Simulation summary

C7H8P2O2 [P-1] by DFT (LDA) (remark: doubtful) -> average electron effective mass 1.04 mₑ
FeNi₅Al₄ [P4/mmm] by DFT-r2SCAN -> bare intraband plasma frequency ħω_p 5.89 eV, lowest bare plasma energy over all polarisations 5.30 eV, lowest-energy plasmon 17.55 eV, localised surface plasmon Q factor (−ε_1/ε_2) for 633 nm light 0.14, solar absorptance of an opaque sample 39 %, T_vis of a 10 nm film 37 %
Nb₅SeSb₃ [I4/m], randomly substituted solid solution by DFT-r2SCAN -> mixing energy per atom (ΔE_mix) 6.0 meV per atom, solid-solution interaction parameter W 0.072 eV per shared site, D_calc 8.01 g/cm³, relative volume of mixing ΔV_mix/V_Vegard 0.6 %
W₂MoS₆ [Cm], atomically thin sheet, 2-layer slab by r²SCAN+D3(BJ) -> cleaving energy 0.5 J m-2
ordered Hf₀.₂₅Ti₀.₇₅In [Pmma] by DFT-r2SCAN -> In 5p PDOS per atom integrated over occupied states 2.4, occupied In 5p band centre relative to E_F -3.31 eV
Ca4Al3CrSiBO14 [P1] by r²SCAN+U -> C44 73.3 GPa, C55 36.6 GPa, C66 41.9 GPa, C14 -1.7 GPa, C15 -7.8 GPa, C16 3.2 GPa
FeAu₂Ag₆ [P1̄] by DFT-r2SCAN -> computed band-gap energy 0.0 eV
La2PtCuSi4 [Amm2] by DFT-r2SCAN -> La-5d N(E_F) per eV per La atom 0.29, La-4f N(E_F) per eV per La atom 0.070, Pt-5d N(E_F) per eV per Pt atom 0.14, Cu-3d N(E_F) per eV per Cu atom 0.080, Si-3p N(E_F) per eV per Si atom 0.18
NaHgBi [F-43m] by DFT-HSE06 -> computed band gap including spin-orbit coupling 0.00 eV
CaHfSiO5 [C2/c], O vacancy, site 4e at 0 0.09 0.25 by r²SCAN with HSE06 band edges (remark: further charges may be stable) -> double acceptor level (1-/2-) above E_v 6.13 eV, double acceptor level (1-/2-) below E_c 0.58 eV
type-I clathrate silicon [Pm3̄n], (211) surface plane, terminated by a half layer of Si, with Si, Si, 3 Si and 2 Si beneath by DFT-r2SCAN -> surface formation energy 1.2 J m-2 [experimental value: Si (Fd-3m): surface energy = 1.24 J/m²]
ScNb₂C₂N [I4/mmm] by DFT-r2SCAN -> G 198 GPa, Young's modulus (Y) 478 GPa
Pb₄O(BO₃)(PO₄) [P2₁/c], fluorine incorporated on the oxygen sublattice, Wyckoff position 4e at (0.21, 0.72, 0.16) by r²SCAN with HSE06 band edges (remark: further charges may be stable) -> transition level (1+/1-) above E_v 2.89 eV, transition level (1+/1-) below E_c 1.02 eV
C1b MnPtSb, (111) surface plane by DFT-r2SCAN -> surface formation energy 1.1 J m-2
TaPd₄Pt [C2/m] by DFT-r2SCAN -> interband ε_2 at 3 eV 20, interband ε_2 at 5 eV 7.8
CrIrTe [Amm2] by r²SCAN+rVV10 -> net μ_spin (SOC) 0.29 μB per formula unit
D019 yttrium trialuminide by DFT-r2SCAN -> ρ (I ∥ a) at room temperature 23 uOhm cm, c-axis resistivity at room temperature 9.2 uOhm cm
Hf₃Pd₄Ge₂Si₂ [Immm] by DFT-r2SCAN -> resistivity–mean free path product along the worst axis 109 ×10⁻¹⁶ Ω m²
La6Sb2As3Se [C2/m], 121Sb Mössbauer spectrum by r²SCAN+rVV10 -> δ_IS (Sb, rel. to InSb) 1.04 mm/s, Sb quadrupole coupling constant -0.33 mm/s, V_zz at the Sb nucleus 0.75 ×10²¹ V/m², Sb-site field-gradient asymmetry parameter 0.41
RbAgPb₂Cl₇ [I4̄m2] by r²SCAN+rVV10 -> Fermi-level DOS including spin-orbit effects 0.31 per eV per atom
C15 PuPt₂ by DFT-r2SCAN -> interband ε_2 at 0.5 eV 70, interband ε_2 at 0.75 eV 55, interband ε_2 at 1 eV 49, interband ε_2 at 1.25 eV 38, interband ε_2 at 1.5 eV 26, interband ε_2 at 2 eV 23
ordered GaP₀.₈Sb₀.₂ [I4̄] by BEEF-vdW (remark: doubtful) -> average electron effective mass 0.09 mₑ
La₂₇Pt₁₇Cu [P1] by DFT-r2SCAN -> bulk modulus B 62 GPa
BaHf(BO₃)₂ [R3̄c], electron transport by HSE06 with spin–orbit coupling -> (S²σ/τ)_max at room temperature 4.9 ×10¹⁰ W/(m K² s), (S²σ/τ)_max at T = 600 K 13 ×10¹⁰ W/(m K² s), (S²σ/τ)_max at T = 900 K 21 ×10¹⁰ W/(m K² s)